Computed values

Q: What does strained cells' levels (r²SCAN, without spin-orbit coupling) give for chalcopyrite magnesium silicon arsenide?
A: The deformation potential constant E_1 for electrons is 2.6 eV.

Task: estimate the r²SCAN+rVV10 result for YAlTe2 (Pm).
Answer: N(E_F) with SOC 0.001 per eV per atom

Task: estimate the r²SCAN + SOC result for hole carriers in rock-salt caesium fluoride (Fm-3m, cubic).
Answer: Seebeck coefficient S at T = 300 K and doping concentration 1e+18 cm⁻³ 756 uV/K, Seebeck coefficient S at T = 300 K and doping concentration 1e+19 cm⁻³ 558 uV/K, Seebeck coefficient S at T = 300 K and doping concentration 1e+20 cm⁻³ 361 uV/K and Seebeck coefficient S at T = 300 K and doping concentration 1e+21 cm⁻³ 175 uV/K

Task: estimate the r2SCAN meta-GGA result for Ba2ScRuO6 (Fm-3m).
Answer: Curie–Weiss temperature -327 K

Q: What does r²SCAN+rVV10 with HSE06 band edges give for an interstitial chlorine atom in zinc-blende indium monophosphide?
A: The E(+1/-1) - E_VBM is 1.07 eV and the E_CBM - E(+1/-1) is 0.34 eV.

Task: estimate the r²SCAN+rVV10 result for Al2Si3C4O (P21).
Answer: calculated density 3.15 g/cc, energy relative to competing phases 101 meV atom⁻¹ and crystal binding energy relative to isolated atoms 6.27 eV/atom

Q: What does r2SCAN meta-GGA give for Mg2SeS (P-4m2, tetragonal)?
A: The LTC in the direction of easiest heat flow at 300 K from the phonon Boltzmann equation at the r2SCAN level is 22.04 W m-1 K-1.

Q: What does r²SCAN+rVV10 give for a K3TeSeSCl(10-1) slab (Pm, monoclinic)?
A: The γ_surf is 0.29 J/m^2.